[r2SCAN+rVV10] Y8InSe4 (I4/m): energy above hull (E_hull) = 97 meV atom⁻¹, cohesive energy per atom = 5.00 eV per atom, DOS at the Fermi level = 0.50 per eV per atom, band-structure Sommerfeld coefficient γ_band = 15.3 mJ/(mol K²), volumetric mass density = 5.36 g/cm³
[r2SCAN+rVV10] Hf2Se3S (Pmn2_1, #31): isochoric heat capacity C_V at T = 50 K = 48.0 J/(mol K), isochoric heat capacity C_V at T = 100 K = 97.8 J/(mol K), isochoric heat capacity C_V at T = 200 K = 132.6 J/(mol K), isochoric heat capacity C_V at T = 298 K = 141.6 J/(mol K), isochoric heat capacity C_V at T = 600 K = 147.6 J/(mol K), isochoric heat capacity C_V at T = 1000 K = 148.8 J/(mol K)
[DFT (r2SCAN)] PtGaSi (F-43m): energy above hull (E_hull) = 26 meV atom⁻¹, cohesive energy per atom = 4.94 eV per atom, DOS at the Fermi level = 0.34 per eV per atom, band-structure Sommerfeld coefficient γ_band = 2.37 mJ/(mol K²), volumetric mass density = 9.74 g/cm³, formation energy with SOC = -0.542 eV per atom
[PBEsol+DMFT] Sc4TiO4 (I4/m), on the lattice of Sc4TiN4: γ = 21.249 mJ/(mol K²)
[DFT (r2SCAN)] IrPTe (P21/c): isochoric heat capacity C_V at T = 50 K = 14.7 J/(mol K), isochoric heat capacity C_V at T = 100 K = 37.8 J/(mol K), isochoric heat capacity C_V at T = 200 K = 59.4 J/(mol K), isochoric heat capacity C_V at T = 298 K = 66.9 J/(mol K), isochoric heat capacity C_V at T = 600 K = 72.6 J/(mol K), isochoric heat capacity C_V at T = 1000 K = 74.1 J/(mol K)
[DFT (r2SCAN)] TiPt5P (P4/mmm, #123): energy above hull (E_hull) = 4 meV atom⁻¹, cohesive energy per atom = 5.94 eV per atom, DOS at the Fermi level = 0.50 per eV per atom, band-structure Sommerfeld coefficient γ_band = 8.19 mJ/(mol K²), volumetric mass density = 16.45 g/cm³, formation energy with SOC = -0.696 eV per atom
[PBEsol+DMFT] Ru2CoPt4Ag (P4/mmm, #123): γ = 81.52 mJ/(mol K²)
[DFT (r2SCAN)] HfZrFeCu (F-43m, #216): energy above hull (E_hull) = 97 meV atom⁻¹, cohesive energy per atom = 5.25 eV per atom, DOS at the Fermi level = 0.70 per eV per atom, band-structure Sommerfeld coefficient γ_band = 6.64 mJ/(mol K²), volumetric mass density = 9.74 g/cm³, formation energy with SOC = -0.099 eV per atom
[PBEsol+DMFT] WMn4Al (F-43m, #216): γ = 32.958 mJ/(mol K²)
[DFT (r2SCAN)] Ba3HfZr2O9 (P-3m1, #164): isochoric heat capacity C_V at T = 50 K = 75 J/(mol K), isochoric heat capacity C_V at T = 100 K = 168 J/(mol K), isochoric heat capacity C_V at T = 200 K = 267 J/(mol K), isochoric heat capacity C_V at T = 298 K = 312 J/(mol K), isochoric heat capacity C_V at T = 600 K = 356 J/(mol K), isochoric heat capacity C_V at T = 1000 K = 368 J/(mol K)
[DFT (r2SCAN)] BaPtRuO6 (P312, #149): isochoric heat capacity C_V at T = 50 K = 37.8 J/(mol K), isochoric heat capacity C_V at T = 100 K = 78.3 J/(mol K), isochoric heat capacity C_V at T = 200 K = 139.5 J/(mol K), isochoric heat capacity C_V at T = 298 K = 174.6 J/(mol K), isochoric heat capacity C_V at T = 600 K = 208.8 J/(mol K), isochoric heat capacity C_V at T = 1000 K = 218.7 J/(mol K)
[Eliashberg theory (on r2SCAN's linear response, with PBEsol's spin-orbit correction)] tungsten hemiboride (I4/m, #87), spin-orbit: if heavy: superconducting critical temperature T_c from the isotropic Eliashberg equations = 4.8 K, anisotropic Eliashberg Tc with the r2SCAN functional (incl. SOC correction, if any) = 5.2 K, electron-phonon coupling strength = 0.66, r2SCAN logarithmically averaged phonon energy ħω_log, with the spin-orbit coupling correction if any = 20.3 meV, Sommerfeld constant from r2SCAN with any spin-orbit coupling correction included = 5.85 mJ/(mol K²), intrinsic London penetration depth from r²SCAN, with any correction for spin-orbit coupling = 52 nm [experiment: W2B (I4/mcm): superconducting temperature = 3.1 K; W2B (I4/mcm): Sommerfeld coefficient = 5.19 mJ/(mol K²)]